Calculated properties

When Ca6Sb2AsP (P2_1/c) is calculated with r²SCAN + spin-orbit coupling, the hole-band spin splitting is 0.00 meV, the VB spin-splitting coefficient α is 0.00 eV Å, the magnitude of the conduction-band spin splitting is 0.00 meV and the conduction band spin splitting parameter αc is 0.00 eV Å.